{"compound": "rhombohedral Bi", "space_group": "R-3m", "method": "mBEEF", "unit cell volume (hexagonal axes, 6 atoms) [Å³]": 208.5}
{"compound": "Li8VO6", "space_group": "R-3", "method": "SevenNet-0 (machine-learned potential)", "unit cell volume (hexagonal axes) [Å³]": 380.9, "number of atoms in the cell": 45, "volume per atom [Å³]": 8.465}
{"compound": "ScAlO3", "space_group": "R3c", "method": "PBEsol", "unit cell volume (hexagonal axes) [Å³]": 292.8, "number of formula units Z": 6}
{"compound": "K3InP2", "space_group": "Ibam", "method": "r2SCAN", "unit cell volume [Å³]": 755.3, "number of formula units Z": 4}
{"compound": "BP", "space_group": "R-3m", "method": "TM", "unit cell volume (hexagonal axes) [Å³]": 138.1, "number of formula units Z": 6}
{"compound": "K2TeO4", "space_group": "I4/mmm", "method": "SCAN+rVV10", "unit cell volume (14 atoms) [Å³]": 205.4}
{"compound": "Cr10MnCu", "space_group": "C2/m", "method": "PBEsol", "unit cell volume [Å³]": 267.6, "number of formula units Z": 2, "volume per atom [Å³]": 11.15}
{"compound": "InGa2N3", "space_group": "Cm", "method": "GFN1-xTB (tight binding)", "unit cell volume [Å³]": 340.2, "number of formula units Z": 4}
{"compound": "Cs2TlBi", "space_group": "Fm-3m", "method": "r²SCAN+rVV10", "unit cell volume [Å³]": 719.2, "number of formula units Z": 4}
{"compound": "Ge6SiO8", "space_group": "P63mc", "method": "MACE-MPA-0 (machine-learned potential)", "unit cell volume (Z = 2) [Å³]": 483.0}
{"compound": "Ta4Mn", "space_group": "I4/m", "method": "r²SCAN+rVV10", "unit cell volume [Å³]": 164.0, "number of atoms in the cell": 10}
{"compound": "B2 IrAl", "space_group": "Pm-3m", "method": "r2SCAN", "unit cell volume [Å³]": 26.84, "number of formula units Z": 1, "volume per atom [Å³]": 13.42}
{"compound": "YbCoO3", "space_group": "Pnma", "method": "r²SCAN+U", "unit cell volume (Z = 4) [Å³]": 202.0}
{"compound": "CaIF", "space_group": "P4/nmm", "method": "r2SCAN", "unit cell volume (Z = 2) [Å³]": 149.8}
{"compound": "Ga2Al2BN5", "space_group": "R3m", "method": "r²SCAN-L", "unit cell volume (hexagonal axes, Z = 3) [Å³]": 299.7}
{"compound": "GeVTe6", "space_group": "C2", "method": "r2SCAN", "unit cell volume [Å³]": 582.7, "number of atoms in the cell": 16}
{"compound": "Ra4AcThMo2O12", "space_group": "P2/m", "method": "HSE06", "unit cell volume [Å³]": 332.0, "number of formula units Z": 1}
{"compound": "AgBiF4", "space_group": "Pmn21", "method": "LDA", "unit cell volume (Z = 2) [Å³]": 159.6, "volume per atom [Å³]": 13.30}
{"compound": "CuSiP2", "space_group": "P-4m2", "method": "LDA", "unit cell volume (4 atoms) [Å³]": 68.15}
{"compound": "CaPbSSe", "space_group": "R3m", "method": "r2SCAN", "unit cell volume (hexagonal axes) [Å³]": 318.6, "number of atoms in the cell": 12, "volume per atom [Å³]": 26.55}
{"compound": "CrWN2", "space_group": "Pmm2", "method": "PBEsol", "remark": "doubtful", "unit cell volume (4 atoms) [Å³]": 36.23}
{"compound": "LaAuSi", "space_group": "Pmma", "method": "PBEsol", "unit cell volume [Å³]": 135.5, "number of formula units Z": 2, "volume per atom [Å³]": 22.59}
{"compound": "rhombohedral ZnIn2S4", "space_group": "R3m", "method": "rev-vdW-DF2", "unit cell volume (hexagonal axes, Z = 3) [Å³]": 485.6}
{"compound": "PtSi", "space_group": "P4/nmm", "method": "AM05", "unit cell volume (4 atoms) [Å³]": 57.00, "volume per atom [Å³]": 14.25}
{"compound": "CsMnBiCl6", "space_group": "P312", "method": "PBEsol", "unit cell volume [Å³]": 305.2, "number of atoms in the cell": 9}
{"compound": "CoTiSn", "space_group": "P63/mmc", "method": "PBE", "unit cell volume [Å³]": 94.25, "number of formula units Z": 2, "volume per atom [Å³]": 15.71}
{"compound": "CaIr5", "space_group": "P6/mmm", "method": "PBEsol", "unit cell volume (Z = 1) [Å³]": 102.5, "volume per atom [Å³]": 17.08}
{"compound": "CuMg2O2F", "space_group": "R-3m", "method": "r2SCAN", "unit cell volume (hexagonal axes, 18 atoms) [Å³]": 236.3, "volume per atom [Å³]": 13.13}
{"compound": "LiInTe2", "space_group": "P-3m1", "method": "r²SCAN+rVV10", "unit cell volume [Å³]": 107.2, "number of formula units Z": 1}
{"compound": "Fe2Ni", "space_group": "Fm-3m", "method": "r2SCAN", "unit cell volume (12 atoms) [Å³]": 164.7}
{"compound": "trigonal Te", "space_group": "P3121", "method": "MACE-MPA-0 (machine-learned potential)", "remark": "doubtful: it relaxed to a cell whose proportions differ from the given one's by over 8%", "unit cell volume (3 atoms) [Å³]": 97.85, "volume per atom [Å³]": 32.62}
{"compound": "Pb2MnS3", "space_group": "C2/m", "method": "PBEsol", "unit cell volume (12 atoms) [Å³]": 266.4, "volume per atom [Å³]": 22.20}